formula; symmetry; case; theory; result
B2 HfCo (210) surface; -; -; DFT (r2SCAN); work function 3.91 eV
Ba2SrNAs; P4/mmm; -; DFT (LDA); lowest optical phonon at the zone centre (negative if imaginary) -97.50 cm⁻¹
HfZrCoNi; No. 38; biaxially strained by -1% in the (001) plane; PET-OMat-S (machine-learned potential); lowest optical phonon at the zone centre (negative if imaginary) 107.3 cm⁻¹
Tl4NpS4; No. 12; -; r²SCAN+rVV10; magnetisation 0.14 T